Simulation summary

Cs4MgBi2 [I4/mcm, No. 140]
functional: r2SCAN
largest site-resolved magnetic moment: 0.07 μ_B
net magnetization: 0.02 T
magnitude of the spin polarisation of the Fermi-level density of states: 46 %

Ti5Fe3Rh5Sn5 [I-4m2, No. 119]
functional: LDA
largest site-resolved magnetic moment: 1.33 μ_B
net magnetization: 0.00 T
magnitude of the spin polarisation of the Fermi-level density of states: 0.00 %
ferromagnetic stabilization energy relative to the lowest competing magnetic order: -26 meV per magnetic atom

Ti2FeCoSi [P1, No. 1]
functional: r2SCAN
remark: the magnetic order is undecided
largest site-resolved magnetic moment: 2.32 μ_B
net magnetization: 0.37 T
magnitude of the spin polarisation of the Fermi-level density of states: 14 %
ferromagnetic stabilization energy relative to the lowest competing magnetic order: 3 meV per magnetic atom

V2CrC3 [P-6m2, No. 187]
functional: r2SCAN
largest site-resolved magnetic moment: 0.58 μ_B
net magnetization: 0.35 T
magnitude of the spin polarisation of the Fermi-level density of states: 30 %
ferromagnetic stabilization energy relative to the lowest competing magnetic order: 24 meV per magnetic atom

beta-vanadyl sulfate
functional: r2SCAN+U
largest site-resolved magnetic moment: 0.74 μ_B
net magnetization: 0.00 T
ferromagnetic stabilization energy relative to the lowest competing magnetic order: -3 meV per magnetic atom

Gd2TaO5 [P21/c, No. 14]
functional: r2SCAN
largest site-resolved magnetic moment: 6.82 μ_B
net magnetization: 0.00 T

Eu3Dy2Si3 [I4/mcm, No. 140]
functional: r2SCAN
remark: 4f moments left out; the magnetic order is undecided
largest site-resolved magnetic moment: 6.87 μ_B
net magnetization: 0.54 T
magnitude of the spin polarisation of the Fermi-level density of states: 23 %
ferromagnetic stabilization energy relative to the lowest competing magnetic order: -1 meV per magnetic atom

Sr4V4O11 [Pm, No. 6]
functional: HSE06
largest site-resolved magnetic moment: 1.43 μ_B
net magnetization: 0.00 T
ferromagnetic stabilization energy relative to the lowest competing magnetic order: -14 meV per magnetic atom